At the r2SCAN+rVV10 level, VO(PO4) (P4/n) (at 600 K) shows a third-order force as a percentage of the second-order force for classical thermal displacements of 19, a percent of heat-carrying phonon scattering due to four-phonon processes of 15 and a wave-like tunneling share of κ_L in percent of 11.